Formula	Symmetry	Functional	Remark	Net magnetic moment [μB/atom]	experiment
Re2NiP	No. 82	r2SCAN meta-GGA	-	0.00	-
AgCaO2	No. 12	r2SCAN meta-GGA	-	0.00	-
U2B2C	I4/mmm	r2SCAN meta-GGA	-	0.00	-
KVMoO6	No. 4	GGA-PBEsol	-	0.00	-
ordered Zr1.5Ti0.5As	No. 31	r2SCAN meta-GGA	the magnetic order is undecided	0.00	-
Y3Bi4O8Cl5	No. 99	r2SCAN+rVV10	-	0.00	-
MnCrO4	No. 63	r2SCAN+rVV10	-	0.83	Mn0.5Cr0.5O2 (alloy, orthorhombically distorted rutile, CaCl2 type, Pnnm): saturation moment per atom = 0.107 μB
Cs2O2	No. 64	r2SCAN meta-GGA	-	0.00	-